{"formula": "W2MoGeSi5", "sg": "Cm, No. 8", "xc": "optB88-vdW", "cell volume V [Å³]": 254.9, "number of formula units Z": 2}
{"formula": "RbCu9ZnMnSb4S13", "sg": "C2", "xc": "HSE06", "volume of the unit cell (58 atoms) [Å³]": 1216}
{"formula": "Na2S2O8", "sg": "P-1", "xc": "r²SCAN", "unit cell volume (Z = 1) [Å³]": 153.0}
{"formula": "nickel tantalate", "sg": "P42/mnm, No. 136", "xc": "r2SCANh", "cell volume [Å³]": 202.1, "number of atoms in the cell": 18, "volume per atom [Å³]": 11.23}
{"formula": "Sc2OSeF2", "sg": "R-3m", "xc": "r2SCAN+rVV10", "volume of the unit cell (hexagonal axes, 36 atoms) [Å³]": 471.1, "volume per atom [Å³]": 13.09}
{"formula": "Hf3PO", "sg": "Cmcm, No. 63", "xc": "PBEsol", "volume of the conventional unit cell [Å³]": 301.1, "number of atoms in the cell": 20, "volume per atom [Å³]": 15.06}
{"formula": "zirconium mononitride", "sg": "P63/mmc, No. 194", "xc": "PBE", "volume of the unit cell [Å³]": 48.54, "number of formula units Z": 2}
{"formula": "MgMoRu2", "sg": "P4/mmm", "xc": "r²SCAN", "volume of the unit cell (4 atoms) [Å³]": 59.23}
{"formula": "MnRuPt2Ni4", "sg": "Pmm2, No. 25", "xc": "PET-OMat-S (machine-learned potential)", "volume of the conventional unit cell (Z = 1) [Å³]": 102.6, "volume per atom [Å³]": 12.83}
{"formula": "TiAg", "sg": "P4/nmm, No. 129", "xc": "SevenNet-0 (machine-learned potential)", "cell volume V (Z = 2) [Å³]": 70.13}
{"formula": "ReSTe", "sg": "F-43m, No. 216", "xc": "PET-OMat-S+D3(BJ) (machine-learned potential)", "unit cell volume [Å³]": 1003, "number of atoms in the cell": 48}
{"formula": "CaPdH", "sg": "Cmcm, No. 63", "xc": "r²SCAN", "unit-cell volume [Å³]": 190.8, "number of formula units Z": 4}
{"formula": "Ge3Se4", "sg": "I-42m", "xc": "r2SCAN+rVV10", "volume of the unit cell (14 atoms) [Å³]": 304.6, "volume per atom [Å³]": 21.76}
{"formula": "Fe2NiBe4Si2", "sg": "I4/mmm, No. 139", "xc": "r²SCAN", "conventional cell volume [Å³]": 168.1, "number of formula units Z": 2}
{"formula": "Co2Al3", "sg": "R-3m, No. 166", "xc": "MACE-MPA-0 (machine-learned potential)", "cell volume (hexagonal axes, Z = 3) [Å³]": 194.4}
{"formula": "TlSbTeO6", "sg": "P312, No. 149", "xc": "MACE-MPA-0 (machine-learned potential)", "unit-cell volume (9 atoms) [Å³]": 155.7}